{"compound": "glassy Al0.59Si0.33Sr0.08O1.625", "method": "r2SCAN meta-GGA", "remark": "a learned potential made the glass", "static relative permittivity": 7.614}
{"compound": "glassy Y0.4Al0.35Hf0.25O1.625", "method": "r2SCAN meta-GGA", "remark": "a learned potential made the glass", "static relative permittivity": 15.034}
{"compound": "amorphous Al53Ta47 oxide", "method": "r2SCAN meta-GGA", "remark": "a learned potential made the glass", "static relative permittivity": 12.031}
{"compound": "amorphous (SiO2)0.701(B2O3)0.299", "method": "r2SCAN meta-GGA", "remark": "a learned potential made the glass", "static relative permittivity": 3.602}
{"compound": "glassy Sn0.68In0.17W0.15O2.065", "method": "r2SCAN meta-GGA", "remark": "a learned potential made the glass", "static relative permittivity": 16.221}
{"compound": "glassy Hf0.38Al0.29Y0.26Zr0.07O1.725", "method": "r2SCAN meta-GGA", "remark": "a learned potential made the glass", "static relative permittivity": 15.564}
{"compound": "glassy Zr0.9Ta0.1O2.05", "method": "r2SCAN meta-GGA", "remark": "a learned potential made the glass", "static relative permittivity": 22.663}
{"compound": "glassy Ge0.07Sb0.3Se0.56S0.07", "method": "r2SCAN meta-GGA", "remark": "a learned potential made the glass", "static relative permittivity": 23.801}
{"compound": "amorphous (ZnO)0.654(Ga2O3)0.235(HfO2)0.111", "method": "r2SCAN meta-GGA", "remark": "a learned potential made the glass", "static relative permittivity": 13.0}
{"compound": "glassy Si0.47Y0.31Al0.22O1.735", "method": "r2SCAN meta-GGA", "remark": "a learned potential made the glass", "static relative permittivity": 9.295}
{"compound": "amorphous La58Zr42 oxide", "method": "r2SCAN meta-GGA", "remark": "a learned potential made the glass", "static relative permittivity": 24.653}
{"compound": "glassy Si0.09As0.2Te0.41Se0.3", "method": "r2SCAN meta-GGA", "remark": "a learned potential made the glass", "static relative permittivity": 16.453}
{"compound": "glassy hafnium silicon zirconium oxynitride (Si/(Hf+Si+Zr) = 0.2, Zr/(Hf+Si+Zr) = 0.13, N/(N+O) = 0.27)", "method": "r2SCAN meta-GGA", "remark": "a learned potential made the glass", "static relative permittivity": 18.429}
{"compound": "amorphous In90Ge10 oxide", "method": "r2SCAN meta-GGA", "remark": "a learned potential made the glass", "static relative permittivity": 15.272}
{"compound": "glassy silicon aluminum boron oxynitride (Al/(Si+Al+B) = 0.37, B/(Si+Al+B) = 0.24, N/(N+O) = 0.5)", "method": "r2SCAN meta-GGA", "remark": "a learned potential made the glass", "static relative permittivity": 7.308}
{"compound": "glassy La0.53Si0.26Al0.21O1.63", "method": "r2SCAN meta-GGA", "remark": "a learned potential made the glass", "static relative permittivity": 15.231}
{"compound": "glassy Zr0.65Ta0.35O2.175", "method": "r2SCAN meta-GGA", "remark": "a learned potential made the glass", "static relative permittivity": 22.5}
{"compound": "glassy In0.08Se0.8S0.12", "method": "r2SCAN meta-GGA", "remark": "a learned potential made the glass", "static relative permittivity": 10.023}
{"compound": "amorphous Si14Ge5Se81", "method": "r2SCAN meta-GGA", "remark": "a learned potential made the glass", "static relative permittivity": 6.813}
{"compound": "glassy Al0.62Y0.15Zr0.13La0.1O1.565", "method": "r2SCAN meta-GGA", "remark": "a learned potential made the glass", "static relative permittivity": 12.988}
{"compound": "glassy Ge–Sb–Se (30 at.% Ge, 10 at.% Sb and 60 at.% Se)", "method": "r2SCAN meta-GGA", "remark": "a learned potential made the glass", "static relative permittivity": 15.010}
{"compound": "glassy Ge0.16Se0.75S0.09", "method": "r2SCAN meta-GGA", "remark": "a learned potential made the glass", "static relative permittivity": 8.134}
{"compound": "amorphous Si57Al43 oxynitride with 10% N", "method": "r2SCAN meta-GGA", "remark": "a learned potential made the glass", "static relative permittivity": 6.067}
{"compound": "glassy silicon calcium oxynitride (Ca/(Si+Ca) = 0.47, N/(N+O) = 0.37)", "method": "r2SCAN meta-GGA", "remark": "a learned potential made the glass", "static relative permittivity": 10.790}